Calculated properties

Within r²SCAN+rVV10 shifted to the HSE06 gap, Rb$_2$OsCl$_4$F$_2$ (space group No. 139) is found to have a n(0) of 1.74, an electronic contribution to the dielectric constant of 3.03, a 589 nm refractive index of 1.77, a static electronic birefringence of 0.107, a double refraction for 589 nm light of 0.118 and a direct absorption edge (α = 1 μm⁻¹) of 3.23 eV.

Within r2SCAN meta-GGA, Ti$_6$CoGe$_2$ (space group No. 189) is found to have a modulus of elasticity in shear of 73.9 GPa, an elastic modulus of 188 GPa, a Poisson's ratio of 0.27, a mass density of 5.80 g/cm3, a bulk modulus of 137 GPa and a universal anisotropy of 0.73.

Within r²SCAN+rVV10, Eu$_2$PI (space group No. 166) is found to have a K/G of 1.42, a longitudinal elastic wave velocity (v$_l$) of 3.35 km s⁻¹, a transverse wave speed c$_T$ of 2.02 km s⁻¹, a v$_m$ of 2.23 km s⁻¹, a Θ$_D$ of 211 K and an amorphous limit of the lattice thermal conductivity of 0.42 W/(m·K).

cubic K$_2$LiAlF$_6$ (space group No. 225) was studied in r2SCAN meta-GGA, where its α$_e$ equals 4.14, its electron polaron binding energy E$_p$ equals 247 meV, its polaron effective mass m*$_p$ (electron) equals 1.5 m_e, its hole Fröhlich coupling constant equals 11.4 and its effective LO phonon energy ħω_LO equals 56 meV.

Within r²SCAN+rVV10, Na2AgRhBr6 (space group R3) is found to have an average volume of sodium atoms by Bader partitioning of 9.7 Å³, an average volume of silver atoms by Bader partitioning of 19.4 Å³, an average volume of rhodium atoms by Bader partitioning of 14.9 Å³ and an average volume of bromine atoms by Bader partitioning of 34.1 Å³.

Within r2SCAN meta-GGA, Ba$_2$Au$_3$Sn$_4$As (space group No. 115) is found to have a NN Au–Sn separation of 2.73 angstrom, a NN Sn–As separation of 2.82 angstrom and a NN Ba–Au separation of 3.60 angstrom.

The (001) surface of YRuB2 (space group Pnma) (ending in Ru over Y) was studied in r2SCAN meta-GGA, where its perpendicular relaxation of the outermost ruthenium atoms away from the slab's central plane equals -0.23 angstrom.

Within r2SCAN meta-GGA, LaCo$_2$In (space group No. 51) is found to have an electron occupation of the 5s subshell per indium atom of 1.2, a normalized first moment of the occupied In 5s projected density of states about E$_F$ of -5.79 eV, an electron occupation of the 5p subshell per indium atom of 2.2 and a normalized first moment of the occupied In 5p projected density of states about E$_F$ of -2.19 eV.

Within r²SCAN+U, TlZn$_2$PuCl$_8$ (space group No. 148) is found to have an energy above the hull (EAH) of 50 meV/atom and a mass density of 4.32 g/cm3.

Electrons in the conduction band of Ba$_3$Al$_4$O$_9$ (space group No. 2) was studied in HSE06 with spin–orbit coupling, where its Seebeck coefficient at 900 K and a carrier concentration of 1e+18 cm⁻³ equals -531 uV/K, its Seebeck coefficient at 900 K and a carrier concentration of 1e+19 cm⁻³ equals -335 uV/K and its Seebeck coefficient at 900 K and a carrier concentration of 1e+20 cm⁻³ equals -152 uV/K.

Holes in SbO2 (space group Pna21) was studied in HSE06 with spin–orbit coupling, where its Seebeck coefficient at 900 K and a carrier concentration of 1e+18 cm⁻³ equals 767 uV/K, its Seebeck coefficient at 900 K and a carrier concentration of 1e+19 cm⁻³ equals 569 uV/K, its Seebeck coefficient at 900 K and a carrier concentration of 1e+20 cm⁻³ equals 371 uV/K and its Seebeck coefficient at 900 K and a carrier concentration of 1e+21 cm⁻³ equals 179 uV/K.

Within r2SCAN meta-GGA, La3NiGa10 (space group Pmmm) is found to have a La-5d N(E$_F$) per eV per La atom of 0.53, a La-4f N(E$_F$) per eV per La atom of 0.075, a Ni-3d N(E$_F$) per eV per Ni atom of 0.28, a Ga-4s N(E$_F$) per eV per Ga atom of 0.030 and a Ga-4p N(E$_F$) per eV per Ga atom of 0.17.